First-principles data

optPBE-vdW predicts that a rhodium-on-tin substitution (RhSn) in Sr$_{2}$SnO$_{4}$ [Cmce, no. 64] (substituted fraction x = 1/4) has a net spin moment of the cell of 1 μB and a largest spin moment on one atom of 0.592 μB.